Formula, Space group, Method, Remark, Result
Ag2HfVO5, Pna21, r2SCAN+U, -, cell volume V 1094 Å³; number of atoms in the cell 72
GdRu2SiC, Cmcm, r²SCAN, -, cell volume V (20 atoms) 302.4 Å³
SiSe2, I-42d, r²SCAN, -, cell volume V 317.5 Å³; number of atoms in the cell 12
HfSn₃S₈, No. 164, r2SCAN+D3(BJ)-ATM, -, cell volume V (Z = 1) 278.4 Å³
SnO2, Fd-3m, MACE-MPA-0 (machine-learned potential), -, cell volume V 720.6 Å³; number of atoms in the cell 24; volume per atom 30.02 Å³
Zr3CuAu2Ga3Sn3, P-1, PET-MAD-S 1.6 (machine-learned potential), -, cell volume V (Z = 1) 224.5 Å³
Rb8Na16Sb8TeSe31, Cm, HSEsol, -, cell volume V 4035 Å³; number of formula units Z 2
RuCo, No. 166, SevenNet-0 (machine-learned potential), not the ground state, "cell volume V (hexagonal axes, Z = 3) 74.60 Å³"
SrCaMgS3, C2/c, r²SCAN, -, cell volume V 547.9 Å³; number of atoms in the cell 24; volume per atom 22.83 Å³
CaMn₂Bi₂, No. 11, HSE06, not the ground state; doubtful: it relaxed to a cell whose proportions differ from the given one's by over 8%, cell volume V (10 atoms) 279.9 Å³
HfZnAl2, Cmmm, rev-vdW-DF2, -, cell volume V (8 atoms) 131.8 Å³
InAuSe, No. 67, PBE+D3(BJ), doubtful: it relaxed to a cell whose proportions differ from the given one's by over 8%, cell volume V (12 atoms) 386.0 Å³; volume per atom 32.17 Å³
h-ZrRuP, P-62m, PBE, -, cell volume V (9 atoms) 138.2 Å³
MnNi₃, No. 139, PET-OMat-S (machine-learned potential), not the ground state, cell volume V (8 atoms) 89.77 Å³; volume per atom 11.22 Å³
RbKTl₂S₂, No. 6, LDA, -, cell volume V 181.0 Å³; number of formula units Z 1
ScAgS₂, No. 156, r²SCAN, -, cell volume V 83.50 Å³; number of formula units Z 1